{"compound": "hexagonal MoTe2(0001) covered by AlB2-type YSi2(11-20)", "method": "r2SCAN+rVV10", "remark": "this method failed a lab check: work of separation", "work of interfacial separation [J m-2]": 0.45}
{"compound": "NaTlRuCl6", "space_group": "C2", "method": "r2SCAN+rVV10", "modulus of the Ru atomic spin moment with SO coupling [μ_B]": 1.29}
{"compound": "Y2Zn5Ga", "space_group": "Cmcm", "method": "r²SCAN", "bare plasma frequency ωpl [eV]": 3.24, "vF,rms [×10⁵ m/s]": 4.05, "λ × ρ0 [×10⁻¹⁶ Ω m²]": 20.8, "minimum plasma frequency [eV]": 2.55, "ħω_p (max) [eV]": 3.78, "product of resistivity and electron mean free path along the most favourable axis [×10⁻¹⁶ Ω m²]": 15.5}
{"compound": "SSb2Te2", "space_group": "R-3m, no. 166", "system": "(0001)-oriented surface", "method": "the study of adsorption in HSE06+D4 (starting from r2SCAN+rVV10's structures)", "HSE06-D4 adsorption energy of CO [eV]": -0.11}
{"compound": "Cs4CdZnSn2", "space_group": "C2/m", "method": "HSE06", "computed E_gap [eV]": 0.81}
{"compound": "F6Hg2OZn2", "space_group": "Fd-3m, no. 227", "method": "r²SCAN", "CBM effective mass [m_e]": 0.38}
{"compound": "C12H18O5", "space_group": "P-1", "method": "r2SCAN+rVV10", "E_above_hull [meV/atom]": 247, "cohesive energy Ec [eV atom⁻¹]": 4.54, "volumetric mass density [g/cm3]": 1.46}
{"compound": "AuIn2Y", "space_group": "Cmcm, no. 63", "system": "(112)-oriented surface", "method": "r²SCAN", "work function Φ [eV]": 4.06}
{"compound": "Rh(111)/Y2Si2O7(110) stack", "method": "r2SCAN+rVV10", "metal–substrate distance [Å]": 2.16}
{"compound": "Ca3Mg", "space_group": "Pm-3m, no. 221", "method": "r²SCAN", "wavelength of the reflectance dip [nm]": 720, "reflectivity at the dip wavelength [%]": 73}
{"compound": "Bi2Te6TiTl3", "space_group": "C2/m, no. 12", "method": "r2SCAN+rVV10", "E_above_hull [meV/atom]": 23, "cohesive energy Ec [eV atom⁻¹]": 3.11, "volumetric mass density [g/cm3]": 7.73, "SOC-corrected formation energy [eV atom⁻¹]": -0.372}
{"compound": "CaLa", "space_group": "P4/nmm, no. 129", "method": "r²SCAN", "bare plasma frequency ωpl [eV]": 2.21, "vF,rms [×10⁵ m/s]": 2.74, "λ × ρ0 [×10⁻¹⁶ Ω m²]": 29.7, "minimum plasma frequency [eV]": 2.16, "ħω_p (max) [eV]": 2.30, "product of resistivity and electron mean free path along the most favourable axis [×10⁻¹⁶ Ω m²]": 29.2}